When fluorite titanium dioxide (Fm-3m, No. 225) is calculated with r2SCAN meta-GGA, the cell volume V (Z = 4) is 110.8 Å³.
When Ga2Al3B3P8 (P-6m2, No. 187) is calculated with r²SCAN+D3(BJ), the conventional cell volume is 271.0 Å³ and the number of formula units Z is 1.
We ran SevenNet-l3i5 (machine-learned potential) on potassium hexafluorozirconate (C2/c, No. 15) and found that its cell volume V (Z = 4) is 550.2 Å³.
We ran MACE-MPA-0 (machine-learned potential) on RuMoN2 (P-3m1, No. 164) and found that its unit cell volume (4 atoms) is 39.33 Å³.
We ran r2SCAN meta-GGA on MgPt2In4 (R-3m, No. 166) and found that its volume of the unit cell (hexagonal axes) is 480.1 Å³ and its number of atoms in the cell is 21.
We ran DFT (PBEsol) on Sn5CdTe3Se3 (P1, No. 1) and found that its unit cell volume (12 atoms) is 338.9 Å³ and its volume per atom is 28.24 Å³.
We ran MACE-MPA-0 (machine-learned potential) on TiNbO4 (P-4m2) and found that its unit cell volume (Z = 1) is 64.53 Å³.
We ran r2SCAN meta-GGA on La4IrSb (P2_1/m, No. 11) and found that its unit cell volume is 393.4 Å³, its number of formula units Z is 2 and its volume per atom is 32.78 Å³.
We ran DFT (PBEsol) on WMo (Cmmm, No. 65) and found that its cell volume V is 62.03 Å³ and its number of formula units Z is 2.
When VAu5BeSb3 (Fmmm, No. 69) is calculated with r²SCAN+rVV10, the cell volume V (160 atoms) is 3104 Å³.
We ran LAK on Ag2MgC2O6 (R-3, No. 148) and found that its unit cell volume (hexagonal axes) is 373.5 Å³, its number of atoms in the cell is 33 and its volume per atom is 11.32 Å³.
We ran HSE06 hybrid DFT on zircon-type yttrium chromate(V) and found that its conventional cell volume is 314.4 Å³, its number of formula units Z is 4 and its volume per atom is 13.10 Å³.
When Li2Ga2SSe3 (C2) is calculated with HSEsol, the cell volume is 350.1 Å³, the number of formula units Z is 2 and the volume per atom is 21.88 Å³.
We ran sX-LDA on AgSnSb (F-43m, No. 216) and found that its unit cell volume is 307.9 Å³ and its number of atoms in the cell is 12.
We ran DFT (PBEsol) on antifluorite diiridium phosphide and found that its unit-cell volume (Z = 4) is 169.3 Å³.
When Heusler ScNi2Sn is calculated with r2SCAN meta-GGA, the volume of the conventional unit cell is 239.5 Å³, the number of atoms in the cell is 16 and the volume per atom is 14.97 Å³.